Calculated properties

- amorphous La55Si35Ti10 oxide: a learned potential density 4.899 g/cc, atomic number density ρ<sub>0</sub> 67.790 atoms/nm³, average coordination number of the cations 6.014
- Fe-Co compound FeCo<sub>7</sub> (Fm-3m, no. 225): r2SCAN density 8.87 g/cc, atomization energy per atom 4.73 eV per atom, Fermi-level density of states 0.60 per eV per atom
- Pb3YbSn2S8 (P1): r²SCAN+rVV10 density 5.91 g/cc, formation energy with respect to competing phases 101 meV/atom, atomization energy per atom 3.87 eV per atom
- barium tin telluride Ba<sub>2</sub>SnTe<sub>3</sub> (Pnma, no. 62): r²SCAN+rVV10 density 4.83 g/cc, formation energy with respect to competing phases 197 meV/atom, atomization energy per atom 3.88 eV per atom